Simulation summary

formula & space group & case & theory & remark & result \\
\hline
ZrTi$_{3}$(11-22) surface & P6$_{3}$/mmc & - & r2SCAN meta-GGA & - & surface energy σ 2.1 J/m² \\
Lu(CO$_{3}$)(OH) & P2$_{1}$2$_{1}$2$_{1}$ & - & HSE06 hybrid DFT & - & calculated minimum vertical gap between the valence and conduction bands 7.31 eV; calculated E$_{g}$ (with SOC) 7.23 eV \\
HfZr$_{2}$C$_{3}$ & P3m1 & - & HSE06 hybrid DFT & without LO-TO splitting & highest-frequency Γ mode without LO–TO splitting 688 cm^-1 \\
Ba2Zn4InSi3 & P-4m2 & - & r2SCAN meta-GGA & - & ε′(633 nm) 8.5; imaginary part of the dielectric constant at a wavelength of 633 nm 19 \\
Cs$_{2}$HgGeS$_{4}$ & C2 & - & r2SCAN+rVV10 & - & m$_{e}$* 0.54 m₀ \\
NbNiIrPt & Pmmm & - & HISS & - & D(E) averaged from about 0.2 eV below to about 0.2 eV above E$_{F}$ 0.222 states/eV per atom; mean Fermi velocity ⟨v$_{F}$⟩ 5.249 10⁵ m/s \\
LiAc2WO6 & P21/c & - & r2SCAN+U shifted to the HSE06 gap & - & calculated energy difference ΔE (absorption onset minus band gap) 0.11 eV; direct-transition absorption onset at α = 10 × 10⁴ cm⁻¹ 4.28 eV; linear absorption coefficient (direct transitions, 589 nm) 0.90 per μm; photovoltaic efficiency limit of a 0.5 μm film from direct optical transitions 16.9 % \\
Pr$_{3}$Cu$_{3}$Sb$_{4}$ & I-43d & - & r2SCAN meta-GGA & - & electron DOS mass m$_{de}$ 0.38 m₀; effective density of states at the conduction band edge at 300 K 5.9e+18 cm^-3; energy separation to the next conduction band 0.00 eV; valence-band hole effective mass 0.83 m₀; hole density-of-states effective mass 3.6 m₀; effective valence band density of states (300 K) 1.7e+20 cm^-3 \\
GaAl$_{2}$PSb$_{2}$ & P3m1 & - & SCAN0 & - & calculated largest spacing between adjacent energy levels near the Fermi level 1.206 eV; calculated energy separation between the highest filled and lowest empty states 1.206 eV \\
R3c BiFeO3(11-20) on Fm-3m Na2S(110) & - & - & r2SCAN+rVV10 & - & minimum distance across the interface d$_{min}$ 2.14 angstrom \\
bixbyite In2O3 & Ia-3 & C on O's site next to interstitial F & HSE06 hybrid DFT & C_O–F_i(+2) can rearrange into a lower defect; shallow levels aren't counted & min. stable charge state 2 e \\
HfMo$_{2}$O$_{8}$ & P-3m1 & - & rVV10 & doubtful: it relaxed to a cell whose proportions differ from the given one's by over 8% & lowest optical-branch frequency at the BZ center (negative for an imaginary mode) 19.64 cm^-1 \\